Simulation summary

compound; space group; case; method; remark; min. optical phonon freq. at Γ (imag. as negative) [cm⁻¹]
CoCN2; P63/mmc; -2% biaxial strain in the (0001) plane; HSE; -; 81.80
tetragonal BaMgBiF; P4/nmm, #129; +1% equibiaxial strain in (001); GGA-PBEsol; -; 57.06
monoclinic Nb10CoRh; C2/m, #12; +3% equibiaxial strain in (100); GGA-PBEsol; -; -71.26
Rb2InBiCl6; R3; -; SevenNet-l3i5 (machine-learned potential); -; 32.72
orthorhombic YLuPt2In4; Amm2, #38; -; MACE-MPA-0 (machine-learned potential); -; 60.38
hexagonal CdTe; -; (11-20) plane strained biaxially by +3%, remaining dimensions unchanged; Stillinger-Weber (force field); -; 46.66
tetragonal GdIr2Ga2; I4/mmm, #139; uniaxial strain ε = +2% along [001]; GGA-PBEsol; -; 69.99
orthorhombic CdPb3Te4; Pmm2, #25; at the lattice parameters of CdHg3Te4; PET-OMat-S (machine-learned potential); -; -32.48
orthorhombic Ru2AgCu3; Amm2, #38; -; HSE; -; 43.52
CN; Pnnm; -4.5% biaxial strain in the (010) plane; optB88-vdW; -; 367.5
trigonal SrEuCu2As2; P-3m1, #164; at the lattice parameters of SrCaCu2As2; GGA-PBEsol; -; 90.32
cubic Ti3InN; Pm-3m, #221; +1% equibiaxial strain in (001); r²SCAN; doubtful; 151.8
MgCd4Se5; R3m; +1.2% biaxial strain in the (0001) plane; GGA-PBEsol; -; 24.63
triclinic Nb2TiSnS8; P-1, #2; uniaxial strain ε = -1.5% along [001]; r2SCAN+D3(BJ); -; 45.31
monoclinic Ba2V3O9; P2_1, #4; +2.25% axial strain along [001] at fixed cross-section; r²SCAN; -; 49.01
tetragonal La3Pd2; I4/mmm, #139; -; GGA-PBEsol; -; 25.60